Computed values

Ir$_{3}$Mg in Cmmm by PBEsol -> Poisson's ratio (Voigt–Reuss–Hill average) 0.280, longitudinal sound velocity v$_{l}$ (polycrystalline) 5.126 km/s, isotropic aggregate V$_{S}$ 2.835 km/s, θ$_{D}$ from elastic constants 387.7 K
PaOS in P4/nmm by r2SCAN -> hull distance 0.0 meV/atom, cohesive energy E$_{c}$ 7.02 eV/atom, crystal density 9.35 g/cm3, spin-orbit-corrected formation energy per atom -2.974 eV/atom [measured: density = 9.44 g/cm³ (X-ray)]
AlSnSbTe4 in R3m by r²SCAN+rVV10 -> volume per atom 30.4 Å^3/atom
NaAlSe$_{2}$S in Cm by PBEsol (remark: doubtful: it relaxed to a cell whose proportions differ from the given one's by over 8%; without LO-TO splitting) -> highest Γ-point phonon frequency 428 cm^-1
Ba$_{2}$SrCu$_{3}$As$_{3}$ in R32, under uniaxial strain of +1% in the [11-20] direction by PBEsol -> volume per atom 23.4 Å^3/atom
Sr3Pd2Sn4 in C2/m by r2SCAN -> average Sr Bader charge 1.36 e, average Pd Bader charge -1.01 e, average Sn Bader charge -0.51 e
SrCa2AuN in P4/mmm, #123 by r2SCAN -> strontium 4d density of states at the Fermi energy per eV per strontium atom 0.51, calcium 3d density of states at the Fermi energy per eV per calcium atom 0.34, gold 5d density of states at the Fermi energy per eV per gold atom 0.025, nitrogen 2p density of states at the Fermi energy per eV per nitrogen atom 0.15
Cd4HgS5 in I-4 by PBEsol -> m$_{e}$* 0.08 m₀
SrMn4Cm3O12 in Pm by HSE06 -> calculated band gap in one spin channel 4.49 eV
Mn$_{3}$SnC in Pm-3m by r2SCAN -> Mn spin moment magnitude (with SOC) 3.05 μ_B
Ca$_{4}$MgPt in F-43m by r2SCAN -> interband ε$_{2}$ at 0.5 eV 99, interband ε$_{2}$ at 0.75 eV 41, interband ε$_{2}$ at 1 eV 21, interband ε$_{2}$ at 1.25 eV 17, interband ε$_{2}$ at 1.5 eV 16, interband ε$_{2}$ at 2 eV 7.4
Pd$_{7}$CuAu$_{4}$ in P-1 by r2SCAN -> shortest Pd–Pd distance 2.73 angstrom, nearest-neighbour bond length d(Cu–Au) 2.75 angstrom, nearest-neighbour bond length d(Pd–Au) 2.76 angstrom
CaV$_{0.75}$Mn$_{0.25}$O$_{3}$ in Pnma, random mixed crystal by HSE06 -> calculated E$_{gap}$ 1.99 eV
Ge$_{2}$Si$_{2}$C in R3m, biaxially strained by +1.2% in the (0001) plane by r2SCAN -> frequency of the lowest Γ-point optical mode (negative values denote imaginary frequencies) 56.12 cm^-1
YMg$_{2}$ in Pnma by r2SCAN -> average Y Bader charge 0.93 e, average Mg Bader charge -0.46 e
Ca$_{2}$Ti$_{3}$O$_{8}$ in C2/m by r2SCAN -> 3d orbital population per Ti atom (occupied states) 1.9, mean energy of the filled titanium 3d states measured from the valence band edge -2.89 eV, 2p orbital population per O atom (occupied states) 5.0, mean energy of the filled oxygen 2p states measured from the valence band edge -1.96 eV